Calculations on tetragonal BaAgInSn2 in I4mm with r2SCAN (remark: metallic, and in good metals electrons carry most of the heat) yield a B/G of 2.72, a longitudinal wave velocity of 3.25 km s⁻¹, a transverse elastic wave velocity v_t of 1.61 km s⁻¹, an average sound velocity of 1.81 km s⁻¹, a Debye temperature T_D of 176 K and a minimum lattice thermal conductivity of 0.38 W/(m·K).

With r²SCAN + spin-orbit coupling, we obtain for monoclinic LaMoO4Cl in C2/m a valence-band spin splitting of 0.00 meV, a valence-band spin-splitting strength α_v of 0.00 eV Å, a spin-splitting energy ΔE (CB) of 0.00 meV and a linear spin-splitting coefficient of the conduction band of 0.00 eV Å.

With r2SCAN, we obtain for trigonal YPdPtAl in P-3m1 a reflectance (λ = 450 nm) of 40 %, a reflectance (λ = 550 nm) of 48 %, a reflectance (λ = 633 nm) of 61 % and a reflectance (λ = 650 nm) of 63 %.

With r²SCAN+rVV10, we obtain for SrSc2S4 in Pnma a bulk modulus B_0 of 78 GPa.

With r²SCAN with HSE06 band edges, we obtain for gallium-site thulium in monoclinic Ga7BN8 in No. 8 (4b lattice site, (x, y, z) = (0.34, 0.24, 0.17), growth limit where this defect forms most easily) (remark: further charges may be stable) a ΔH_f (E_F = E_VBM + E_g/2) of 1.54 eV.

Calculations on trigonal BaMg2N2 in P-3m1 with BEEF-vdW yield a softest optical mode frequency at q = 0 (negative if unstable) of 81.46 cm-1.

Calculations on hexagonal Lu2CoAl3 in P63/mmc with r2SCAN yield a largest on-site spin moment (sphere-integrated) of 1.11 Bohr magnetons and an energy of the most stable non-altermagnetic spin configuration with respect to the most stable altermagnetic one of -31 meV per magnetic atom.

Calculations on hexagonal CaScAu2Si2 in P-6m2 with r2SCAN yield a real dielectric function ε_1(633 nm) of 8.0 and an imaginary part of the dielectric function at 633 nm of 12.

Calculations on rhombohedral CaPdAgZn in R3m with r2SCAN yield a Ca 3d partial density of states at the Fermi level per eV per Ca atom of 0.37, a Pd 4d partial density of states at the Fermi level per eV per Pd atom of 0.14, an Ag 4d partial density of states at the Fermi level per eV per Ag atom of 0.031 and a Zn 3d partial density of states at the Fermi level per eV per Zn atom of 0.008.

Calculations on fluorine substituting for chlorine (F_{Cl}) in monoclinic C14H14Cl2N4Zn in P21 (Wyckoff position 2a at (0.08, 0.18, 0.37), chemical potentials set by the host's decomposition phases) with r²SCAN+rVV10 with HSE06 band edges yield a ΔH_f (E_F = E_VBM + E_g/2) of 0.28 eV.

With r²SCAN+rVV10, we obtain for PbFCl-type CaBrF in P4/nmm an electron effective mass m* of 0.75 m₀.

Calculations on tetragonal Ca2GeSiN4 in I-4 with r2SCAN yield an electronic dielectric constant of 4.91, an ionic dielectric constant of 9.66, a refr. index of 2.22, a birefringence δ of 0.052, a R (below E_g) of 0.143 and an electronic polarizability of 13.5 Å³ per formula unit.

With PBEsol, we obtain for triclinic ordered Ca5N2Se0.5S1.5 in P1 an enthalpy of formation of -1.40 eV atom⁻¹.

With r²SCAN+U, we obtain for monoclinic Li4PdPuO6 in C2 an average Bader volume of Li of 3.1 Å3, an average Bader volume of Pd of 11.0 Å3, an average Bader volume of Pu of 15.5 Å3 and an average Bader volume of O of 14.0 Å3.

With r²SCAN+rVV10, we obtain for a film of tetragonal RuO2(101) on cubic PrHg(111), lattice match 3 an ideal work of separation (W_sep) of 5.20 J/m^2, a shortest interatomic distance across the interface of 2.25 Å and a ΔΦ (RuO2 relative to PrHg) of 2.63 eV.

With r2SCAN, we obtain for a random substitutional alloy of Hf0.75Nb0.25O2 in P21/c an average nearest-neighbor distance d(Hf–O) of 2.14 Å and an average nearest-neighbor distance d(Nb–O) of 2.13 Å.